First-principles data

With r²SCAN+rVV10, we obtain for SnSbSe (R-3m) a B0 of 30 GPa.
As measured, Ga2O3 (C2/m) has a thermal conductivity of 21 W/(m K) (β). With PBEsol, we obtain for beta-Ga2O3 (#12) a frequency of the lowest Γ-point optical mode (negative values denote imaginary frequencies) of 106.0 cm⁻¹, a mean κ_lat (T = 300 K) of 16.17 W m-1 K-1 and an isotropic average of the lattice thermal conductivity tensor at 300 K in the absence of isotopic disorder of 16.32 W m-1 K-1.
Calculations on Al5FeZr (#123) with r²SCAN yield a dNN(Fe–Al) of 2.43 Å and a dNN(Zr–Al) of 2.90 Å.
Calculations on non-crystalline MgO/La2O3-doped HfO2 (19.5 mol% MgO and 2.6 mol% La2O3) with r²SCAN+rVV10 (remark: a learned potential made the glass; this method failed its lab check; its conductivities tend to be low) yield a kAF (T = 600 K) of 0.981 W m-1 K-1.
Calculations on AgPS (Pnma) with r²SCAN yield an atomic volume of 21 Å^3/atom.
With r²SCAN, we obtain for amorphous W64Nb36 (remark: a learned potential made the glass; some cells are partly ordered; this method failed its lab check) a thermal conductivity at 300 K of 6.61 W m-1 K-1, an electronic thermal conductivity at 300 K of 6.02 W m-1 K-1 and a κL(300 K) of 0.60 W m-1 K-1.
With r²SCAN, we obtain for Pb3Ca (#221) a B0 of 42 GPa.
With r²SCAN+rVV10, we obtain for C8H9IO2 (Cmc21) a bulk-to-shear modulus ratio of 2.61, a P-wave velocity VP of 2.87 km s⁻¹, a transverse acoustic velocity of 1.45 km s⁻¹, an average sound velocity of 1.62 km s⁻¹, a Debye temperature TD of 219 K and a minimal lattice thermal conductivity (k_min) of 0.66 W m-1 K-1.
With LDA, we obtain for AuMg5 (#123) a density of electronic states g(E) within roughly 0.2 eV on either side of the Fermi level of 0.360 states/eV per atom.
With r²SCAN, we obtain for TiV2Mo2 (Cmcm) a plasma frequency of 5.22 eV, a Fermi-surface rms average of vF of 3.93 ×10⁵ m/s, a product of electrical resistivity ρ and carrier mean free path λ of 7.59 ×10⁻¹⁶ Ω m², a lowest free-carrier plasma energy of 4.01 eV, a largest intraband plasma frequency of 6.06 eV and a ρλ along the most favorable axis of 5.86 ×10⁻¹⁶ Ω m².
Calculations on CdGeI4 (#12) with r²SCAN+rVV10 yield a theoretical E_gap of 2.2 eV.
Calculations on a (1 1 0) slab of chalcopyrite InLiSe2 (#122) with r²SCAN yield a surface energy γ of 0.5 J/m2.
Calculations on electrons in Na3NpO4(OH)2 (Fdd2) with r²SCAN with spin–orbit coupling (remark: The undoped crystal's own electrons and holes change the coefficient by 10 μV/K or more up to 10²⁰ per cm³ at 900 K, and the second set's often at heavier doping and lower temperature too. Those values, of which some even have their sign reversed, hang on the gap, and on giving electrons and holes the same relaxation time. r2SCAN usually makes a gap too narrow. HSE06 gives these bands a gap of 3.14 eV; The electrons are so heavy that they may hop rather than move in bands, which the calculation assumes) yield an absolute Seebeck coefficient S(T = 900 K) at doping level N = 1e+18 cm⁻³ of 797 μV/K.
Calculations on MnP2S6 (C2/c) with r²SCAN yield a largest on-site spin moment (sphere-integrated) of 4.18 Bohr magnetons.
With r²SCAN, we obtain for Ti2CrSi6 (C222) an electronic density of states at the Fermi level N(EF) of 0.33 per eV per atom.
Calculations on PtIrRhTa (#47) with r²SCAN (remark: metallic, and in good metals electrons carry most of the heat) yield a bulk-to-shear modulus ratio of 1.86, a P-wave velocity VP of 5.33 km s⁻¹, a transverse acoustic velocity of 2.98 km s⁻¹, an average sound velocity of 3.32 km s⁻¹, a Debye temperature TD of 401 K and a minimal lattice thermal conductivity (k_min) of 1.0 W m-1 K-1.
With PBEsol+DMFT at 600 K, paramagnetic, we obtain for bilayer ruthenate Ru2Ca3O7 a DMFT mass enhancement of 3.51, a DMFT Sommerfeld coefficient Cel/T per formula unit of 116.2 mJ/(mol K²), an instantaneous local moment (DFT+DMFT) of 1.957 Bohr magnetons, a DMFT local moment m_loc on long timescales of 1.46 Bohr magnetons and a paramagnetic DMFT band gap of 0.0 eV.
With r²SCAN, we obtain for Cu2GdCeO2Se2 (#99) an ab-plane hole mass of 15 m0.
With r²SCAN, we obtain for Ca2Pd4GeP3 (P-4m2) an absorption cross section per unit volume of a small sphere in water from 400 to 700 nm of 33 μm²/μm³ and an absorption cross section per unit volume of a small sphere in water from 700 to 1350 nm of 5.6 μm²/μm³.
With r²SCAN, we obtain for Au2RhMg3Y3 (#189) (remark: metallic, and in good metals electrons carry most of the heat) a bulk-to-shear modulus ratio of 3.92, a P-wave velocity VP of 3.87 km s⁻¹, a transverse acoustic velocity of 1.69 km s⁻¹, an average sound velocity of 1.91 km s⁻¹, a Debye temperature TD of 202 K and a minimal lattice thermal conductivity (k_min) of 0.51 W m-1 K-1.
With r²SCAN, we obtain for TiBi2CaO6 (#146) (remark: signs depend on the cell's orientation) an ionic contribution to the electro-optic coefficient r33 of -10.8 pm/V, an ionic contribution to the electro-optic coefficient r13 of -7.59 pm/V, an ionic contribution to the electro-optic coefficient r51 of -3.96 pm/V, an ionic contribution to the electro-optic coefficient r41 of -4.22 pm/V, an ionic contribution to the electro-optic coefficient r11 of -3.70 pm/V and an ionic contribution to the electro-optic coefficient r22 of -2.55 pm/V.
With r²SCAN+rVV10, we obtain for HgTlCl3 (#62) an ω_max of 285 cm⁻¹, a mean phonon frequency of 107 cm⁻¹, a ΘD from the first moment of the phonon DOS of 205 K, a width of the largest phonon bandgap of 45 cm⁻¹, a zero-point vibrational energy of 19.9 meV atom⁻¹ and a constant-volume specific heat (Cv, 298 K) of 0.236 J/g·K.
With r²SCAN+rVV10 and r²SCAN, we obtain for PtSeS (P3m1) a longitudinal piezoelectric e constant maximised over direction of 0.48 C/m2, a max. longitudinal piezo coefficient d of 24.4 pC/N, a largest shear component of the piezoelectric strain tensor of 20.2 pC/N, a magnitude of dh of 19.8 pC/N, a maximum longitudinal piezoelectric voltage coefficient of 184 mV m/N and a largest electromechanical coupling k_t² of 6.9 %.
Calculations on UTlTe2Cl (#11) with r²SCAN+rVV10 yield a distance to the convex hull of 82 meV atom⁻¹, an atomisation energy per atom of 4.01 eV per atom and a density of 6.80 g cm⁻³.